Computed values

DFT-r2SCAN gives the (10-14) facet of rhombohedral Sc2YCsTe4 (R-3m) a surface formation energy of 0.42 J m-2.

r2SCAN+rVV10 gives the (100) facet of monoclinic Sc5Se6S2 (P21) a surface formation energy of 0.60 J m-2.

DFT-r2SCAN predicts that the (010) facet of monoclinic RhY3Si3 (C2/m) (outermost layer RhY3Si3, subsurface RhY3Si3) has a surface formation energy of 1.76 J m-2.

r2SCAN+rVV10 predicts that the (130) facet of orthorhombic Nb3SiC (Cmcm) has a surface formation energy of 2.24 J m-2.

DFT-r2SCAN predicts that the (20-21) facet of hexagonal GaZn2O2N (P63mc) (remark: may be polar) has a surface formation energy of 1.60 J m-2.

DFT-r2SCAN predicts that the (11-24) facet of hexagonal SnZnCa (P63/mmc) (outermost layer SnZnCa, subsurface SnZnCa) has a surface formation energy of 0.82 J m-2.

r2SCAN+rVV10 gives the (110) facet of tetragonal BaSiSb2 (I-42d) a surface formation energy of 0.51 J m-2.

DFT-r2SCAN gives the (105) facet of tetragonal Fe2BaAs2 (I4/mmm) a surface formation energy of 0.75 J m-2.

DFT-r2SCAN predicts that the (211) facet of L10 CdPd has a surface formation energy of 1.25 J m-2.

DFT-r2SCAN gives the (10-10) facet of GaCr2C MAX phase (nonmagnetic calculation) a surface formation energy of 1.86 J m-2.

DFT-r2SCAN gives the (001) facet of orthorhombic MgTe2O5 (Pbcn) (outermost layer Te, subsurface O) a surface formation energy of 0.38 J m-2.

r2SCAN+rVV10 predicts that the (130) facet of orthorhombic HgMg2Te3 (Imm2) has a surface formation energy of 0.45 J m-2.